At the r2SCAN level, AcMgOsO₆ (space group P312) shows an Os–O nearest-neighbor distance of 1.88 angstrom, a Mg–O nearest-neighbor distance of 2.05 angstrom and an Ac–O nearest-neighbor distance of 2.52 angstrom.
According to r2SCAN, Na₃Mn₂CrSe₆ (space group C2/m) has a Cr–Se nearest-neighbor distance of 2.56 angstrom, a Mn–Se nearest-neighbor distance of 2.61 angstrom and a Na–Se nearest-neighbor distance of 2.95 angstrom.